At the r2SCAN+U level, orthorhombic Co2OCl2 in Fddd shows a unit cell volume (Z = 8) of 658.0 Å³ and a volume per atom of 16.45 Å³.
According to r2SCAN, orthorhombic RhNiAgTi3 in Amm2 has a unit cell volume of 180.6 Å³ and a number of atoms in the cell of 12.
According to rev-vdW-DF2, 1T-HfS2 in P-3m1 has a unit cell volume of 65.86 Å³ and a number of formula units Z of 1.
According to PBEsol, orthorhombic Ta2CSi in Pmc2_1 has a unit cell volume (8 atoms) of 109.3 Å³ and a volume per atom of 13.66 Å³.
According to r2SCAN+rVV10, trigonal LaCuCdAs2 in P3m1 has a unit cell volume (Z = 1) of 114.2 Å³.
According to r2SCAN, orthorhombic SrPd5Ge2 in Immm has a unit cell volume of 286.8 Å³, a number of atoms in the cell of 16 and a volume per atom of 17.92 Å³.
At the PBE level, tetragonal TiNbAl2 in P4/mmm shows a unit cell volume of 66.14 Å³ and a number of atoms in the cell of 4.
According to r2SCAN, Ti4MoC4N in R-3m has a unit cell volume (hexagonal axes, 30 atoms) of 300.3 Å³.
At the r2SCAN level, LaRu2RhB2 in Cmmm shows a unit cell volume of 162.6 Å³ and a number of atoms in the cell of 12.
At the r2SCAN+rVV10 level, tetragonal Be4Te3Se in P-4m2 shows a unit cell volume of 168.1 Å³ and a number of formula units Z of 1.
At the PET-MAD-S 1.6 (machine-learned potential) level, orthorhombic InVO4 in Pnc2 shows a unit cell volume of 136.6 Å³ and a number of atoms in the cell of 12.
At the PBEsol level, monoclinic ZnCd2Al3Bi3S3 in Cm shows a unit cell volume (Z = 2) of 652.3 Å³.
At the PBEsol level, RbCrVCl6 in P-31m shows a unit cell volume (Z = 2) of 491.0 Å³ and a volume per atom of 27.28 Å³.
According to LDA, Cu2InAlSe4 in P-3m1 has a unit cell volume of 185.6 Å³ and a number of formula units Z of 1.
According to r2SCAN, monoclinic ScZrFe in C2/m has a unit cell volume of 237.6 Å³ and a number of atoms in the cell of 12.
According to PBEsol, orthorhombic MgCd2Zn2Te5 in Imm2 has a unit cell volume of 629.0 Å³, a number of atoms in the cell of 20 and a volume per atom of 31.45 Å³.
At the r2SCAN level, orthorhombic YScB4C2 in Immm shows a unit cell volume (Z = 2) of 172.5 Å³.
At the r2SCAN level, orthorhombic Ti3PtC in Imma shows a unit cell volume of 283.6 Å³, a number of atoms in the cell of 20 and a volume per atom of 14.18 Å³.
According to MACE-MPA-0 (machine-learned potential), orthorhombic Ca2CO4 in Pnma has a unit cell volume of 353.0 Å³ and a number of atoms in the cell of 28.
At the r2SCAN level, rhombohedral TaNb2W4Ru in R-3m shows a unit cell volume (hexagonal axes) of 391.7 Å³, a number of atoms in the cell of 24 and a volume per atom of 16.32 Å³.
At the r2SCAN level, orthorhombic Fe3B2 in Immm shows a unit cell volume (10 atoms) of 89.60 Å³.
At the PBE level, GaF3 in R-3c shows a unit cell volume (hexagonal axes, 24 atoms) of 301.7 Å³.
At the LDA level, hexagonal LiCo6P4 in P-6m2 shows a unit cell volume (Z = 1) of 116.8 Å³.
At the r2SCAN level, Zr5Ir3 in P63/mcm shows a unit cell volume of 309.0 Å³ and a number of formula units Z of 2.
At the HSE06 level, monoclinic CsK4H5 in C2/m shows a unit cell volume of 497.1 Å³, a number of formula units Z of 2 and a volume per atom of 24.86 Å³.
At the r2SCAN level, tetragonal Pt8Cu in I4/mmm shows a unit cell volume of 268.4 Å³ and a number of atoms in the cell of 18.
According to PET-OMAD-S (machine-learned potential), xenotime YPO4 in I4_1/amd has a unit cell volume (24 atoms) of 285.2 Å³.
According to r2SCAN, WMoN2 in Cm has a unit cell volume (32 atoms) of 323.0 Å³.
According to PBEsol, orthorhombic FeNiCo2Ge8 in Immm has a unit cell volume of 394.6 Å³, a number of formula units Z of 2 and a volume per atom of 16.44 Å³.
At the SCAN+rVV10 level, cubic AlRhPdZn in F-43m shows a unit cell volume of 212.6 Å³, a number of atoms in the cell of 16 and a volume per atom of 13.29 Å³.
According to MACE-MPA-0 (machine-learned potential), trigonal Ba3HfZrTiO9 in P3m1 has a unit cell volume (Z = 1) of 216.6 Å³.
At the PBEsol level, trigonal BaLaCd2Zn2 in P-3m1 shows a unit cell volume of 160.2 Å³ and a number of formula units Z of 1.